DFT results

DFT-LDA gives hexagonal LaYRu6B4 in P6/mmm a cell volume of 153.6 Å³ and a number of formula units Z of 1.

DFT (PBE) gives Ir2AlB2 in I4/mmm a cell volume of 114.6 Å³ and a number of formula units Z of 2.

DFT-LDA gives Hg2MgSTe2 in Imm2 a cell volume (Z = 2) of 352.2 Å³.

PET-MAD-S 1.6 (machine-learned potential) predicts that trigonal SrBi2O6 in P-31m has a cell volume of 144.1 Å³ and a number of atoms in the cell of 9.

DFT (PBEsol) predicts that trigonal Y3CuZn2 in P-3m1 has a cell volume of 127.5 Å³ and a number of atoms in the cell of 6.

vdW-DF-cx gives rhombohedral Mg3MoO6 in R3 a cell volume (hexagonal axes) of 317.4 Å³ and a number of formula units Z of 3.

r2SCAN meta-GGA gives monoclinic Sr2SiGeF2 in Cm a cell volume of 245.9 Å³ and a number of formula units Z of 2.

MACE-MPA-0 (machine-learned potential) predicts that Mg3Zn3B2N6 in I4mm has a cell volume of 302.5 Å³ and a number of formula units Z of 2.

PET-OMat-S (machine-learned potential) predicts that orthorhombic Ru2Ni2Co in Immm has a cell volume of 119.5 Å³ and a number of atoms in the cell of 10.

DFT (PBEsol) gives monoclinic Ag2Au3Sn in C2 a cell volume (Z = 2) of 212.9 Å³ and a volume per atom of 17.74 Å³.

r2SCAN meta-GGA gives tetragonal MnCo5Ge2 in I4/mmm a cell volume of 187.4 Å³ and a number of formula units Z of 2.

r2SCAN meta-GGA gives tetragonal MgHg2CoTe4 in I-42m a cell volume (Z = 2) of 522.6 Å³.

DFT (PBE) gives tetragonal YbBi2O4Cl in P4/mmm a cell volume (Z = 1) of 138.0 Å³.

r²SCAN+rVV10 gives monoclinic B2TeS2 in P21/m a cell volume of 727.2 Å³ and a number of formula units Z of 8.

DFT (PBEsol) predicts that orthorhombic Sc4GeSe3 in Cmmm has a cell volume (Z = 2) of 317.8 Å³.

DFT (PBEsol) gives orthorhombic HfZr2TiO8 in C222 a cell volume of 321.1 Å³ and a number of atoms in the cell of 24.

TM predicts that GaAl2P2Sb in I-4m2 has a cell volume (Z = 2) of 274.3 Å³.

r2SCAN meta-GGA gives tetragonal CdAl2SnAs4 in I-4 a cell volume of 405.4 Å³ and a number of atoms in the cell of 16.

DFT (PBEsol) gives monoclinic Hf2TiCN2 in Pm a cell volume (Z = 2) of 131.8 Å³.

r²SCAN+SOC predicts that Mo3Ag in P2/m has a cell volume (4 atoms) of 64.02 Å³.

r2SCAN meta-GGA predicts that tetragonal PaMnC2 in P4/nmm has a cell volume of 94.64 Å³ and a number of formula units Z of 2.

optPBE-vdW predicts that rhombohedral LaGaIn2O6 in R-3 has a cell volume (hexagonal axes) of 444.7 Å³, a number of formula units Z of 3 and a volume per atom of 14.82 Å³.

r²SCAN+U gives triclinic LiBa8Cu3(AsO4)7(SO4) in P1 a cell volume (52 atoms) of 892.8 Å³.

DFT (PBEsol) gives tetragonal MnFeAl2Sn2 in P-4m2 a cell volume of 99.44 Å³ and a number of atoms in the cell of 6.

r2SCAN meta-GGA predicts that InAl2N3 in P63mc has a cell volume of 144.6 Å³, a number of atoms in the cell of 12 and a volume per atom of 12.05 Å³.

r²SCAN+D3(BJ) gives trigonal In3GaTe2S2 in P3m1 a cell volume (8 atoms) of 237.8 Å³.

r2SCAN meta-GGA predicts that cubic GeSiO3 in Pm-3m has a cell volume of 45.82 Å³ and a number of formula units Z of 1.

r2SCAN meta-GGA gives rhombohedral Rb4STe in R-3m a cell volume (hexagonal axes) of 818.1 Å³, a number of formula units Z of 3 and a volume per atom of 45.45 Å³.

r²SCAN+rVV10 gives MnU2N2 in I4/mmm a cell volume of 183.9 Å³ and a number of formula units Z of 2.

r2SCAN meta-GGA predicts that BaCdTe2 in I-42d has a cell volume (16 atoms) of 612.0 Å³.

PET-OMat-S (machine-learned potential) gives Sr4AsI5 in C2/m a cell volume (Z = 2) of 871.8 Å³ and a volume per atom of 43.59 Å³.

DFT (PBEsol) gives HfZrO4 (hafnium zirconate) in Pc a cell volume of 132.7 Å³ and a number of atoms in the cell of 12.